[r²SCAN] TlRuF6 (#166): electron band mass = 23.00 m_e
[r²SCAN+rVV10] Tl2SrInI6 (#146): electron band mass = 10.00 m_e